Within r2SCAN meta-GGA, BaCaAl4 (P-3m1) is found to have a hull distance of 70 meV/atom, a cohesive energy of the solid of 3.34 eV atom⁻¹, a total density of states (TDOS) at E_F of 0.49 per eV per atom, a band value of the electronic specific heat coefficient of 6.96 mJ/(mol K²) and a mass per unit volume of 3.35 g/cc. Pu2Rh3Si (R-3m) was studied in r2SCAN meta-GGA, where its hull distance equals 0.0 meV/atom, its cohesive energy of the solid equals 5.47 eV atom⁻¹, its total density of states (TDOS) at E_F equals 0.75 per eV per atom, its band value of the electronic specific heat coefficient equals 10.62 mJ/(mol K²), its mass per unit volume equals 13.28 g/cc and its energy of formation including the spin-orbit interaction equals -0.916 eV atom⁻¹. BaInGe2Se6 (C2/c) was studied in r2SCAN+rVV10, where its hull distance equals 105 meV/atom, its cohesive energy of the solid equals 3.68 eV atom⁻¹, its total density of states (TDOS) at E_F equals 0.23 per eV per atom, its band value of the electronic specific heat coefficient equals 5.5 mJ/(mol K²) and its mass per unit volume equals 5.14 g/cc. HoAuIn (P-62m) was studied in r2SCAN meta-GGA (remark: 4f levels left out), where its hull distance equals 0.0 meV/atom, its total density of states (TDOS) at E_F equals 0.32 per eV per atom, its band value of the electronic specific heat coefficient equals 2.31 mJ/(mol K²), its mass per unit volume equals 11.8 g/cc and its energy of formation including the spin-orbit interaction equals -0.878 eV atom⁻¹. Sc6Ge2Te3Se (C2/m) was studied in r2SCAN meta-GGA, where its hull distance equals 8 meV/atom, its cohesive energy of the solid equals 4.78 eV atom⁻¹, its total density of states (TDOS) at E_F equals 0.40 per eV per atom, its band value of the electronic specific heat coefficient equals 11.4 mJ/(mol K²), its mass per unit volume equals 5.24 g/cc and its energy of formation including the spin-orbit interaction equals -1.335 eV atom⁻¹. BaLaB12 (Fm-3m) was studied in r2SCAN meta-GGA, where its hull distance equals 1 meV/atom, its cohesive energy of the solid equals 6.30 eV atom⁻¹, its total density of states (TDOS) at E_F equals 0.07 per eV per atom, its band value of the electronic specific heat coefficient equals 2.4 mJ/(mol K²) and its mass per unit volume equals 4.54 g/cc. Ti3MnRh2 (P4/mmm) was studied in r2SCAN meta-GGA, where its hull distance equals 17 meV/atom, its cohesive energy of the solid equals 5.34 eV atom⁻¹, its total density of states (TDOS) at E_F equals 0.63 per eV per atom, its band value of the electronic specific heat coefficient equals 8.94 mJ/(mol K²) and its mass per unit volume equals 7.94 g/cc. SrCaPd2Ga2 (P-3m1) was studied in r2SCAN meta-GGA, where its hull distance equals 48 meV/atom, its cohesive energy of the solid equals 3.66 eV atom⁻¹, its total density of states (TDOS) at E_F equals 0.60 per eV per atom, its band value of the electronic specific heat coefficient equals 8.40 mJ/(mol K²) and its mass per unit volume equals 5.83 g/cc. TiPt (Cmcm) was studied in r2SCAN meta-GGA, where its hull distance equals 8 meV/atom, its total density of states (TDOS) at E_F equals 0.25 per eV per atom, its band value of the electronic specific heat coefficient equals 1.18 mJ/(mol K²), its mass per unit volume equals 12.54 g/cc and its energy of formation including the spin-orbit interaction equals -0.992 eV atom⁻¹. Fe5Ni6Cu (Cmmm) was studied in r2SCAN meta-GGA, where its hull distance equals 30 meV/atom, its cohesive energy of the solid equals 4.67 eV atom⁻¹, its total density of states (TDOS) at E_F equals 0.57 per eV per atom, its band value of the electronic specific heat coefficient equals 16.1 mJ/(mol K²) and its mass per unit volume equals 8.60 g/cc. RbPdNpSe3 (P2_1/m) was studied in r2SCAN+rVV10, where its hull distance equals 48 meV/atom, its cohesive energy of the solid equals 4.33 eV atom⁻¹, its total density of states (TDOS) at E_F equals 0.23 per eV per atom, its band value of the electronic specific heat coefficient equals 3.24 mJ/(mol K²), its mass per unit volume equals 6.36 g/cc and its energy of formation including the spin-orbit interaction equals -1.282 eV atom⁻¹. La6GaAl (I4/mmm) was studied in r2SCAN meta-GGA, where its hull distance equals 56 meV/atom, its cohesive energy of the solid equals 4.02 eV atom⁻¹, its total density of states (TDOS) at E_F equals 0.94 per eV per atom, its band value of the electronic specific heat coefficient equals 17.76 mJ/(mol K²) and its mass per unit volume equals 5.84 g/cc.